Calculated properties

TcBr<sub>3</sub> (space group P-62m, #189) by r2SCAN+rVV10 → net moment per formula unit 0.00 μB
MgZnAl<sub>4</sub>O<sub>8</sub> (space group R-3m, #166) by r²SCAN → total magnetic moment per formula unit 0.00 Bohr magnetons
Sr<sub>2</sub>Ti<sub>2</sub>As<sub>2</sub>OF<sub>2</sub> (space group I4/mmm, #139) by r²SCAN → magnetic moment per formula unit 0.00 μB
MgZnO<sub>2</sub> (space group I4<sub>1</sub>/amd, #141) by r²SCAN → total magnetic moment 0.00 μB/formula unit
Y<sub>10</sub>Sn<sub>3</sub>Te<sub>3</sub> (space group P-62m, #189) by r²SCAN → net magnetic moment 3.09 μB/formula unit
LaYTi<sub>2</sub>O<sub>6</sub> (space group Pm, #6) by SCAN (remark: another spin order may be lower) → total magnetic moment per formula unit 2.0 μB
ScVNi2Sb2 (space group I-42d) by r²SCAN → magnetic moment 2.00 μB/formula unit
Cs2CuSb (space group Cmcm) by r2SCAN+rVV10 → total magnetic moment 0.00 μB per formula unit
ScTaS<sub>4</sub> (space group I-4, #82) by r²SCAN → total spin moment 0.00 μB/formula unit
Ba3SrFe2Se9 (space group P3m1) by WC (remark: not the ground state) → total spin moment 0.00 μB per formula unit
Fe3Au (space group Pm-3m) by r²SCAN → net moment 8.91 μB/formula unit
ZnMn2TiO6 (space group R3) by r2SCANh (remark: another spin order may be lower) → net moment per formula unit 2.0 μB
LiCuVO4 (space group Imma) by r²SCAN → net magnetic moment 0.00 μB per formula unit
double perovskite Ba2MnO6W by r2SCANh → magnetic moment per formula unit 0.00 μB
LaSbSe (space group Pnma, #62) by vdW-DF3-opt2 → total spin moment per formula unit 0.00 μB
MgFeCo<sub>2</sub> (space group Fm-3m, #225) by r²SCAN → total magnetic moment per formula unit 5.4 μB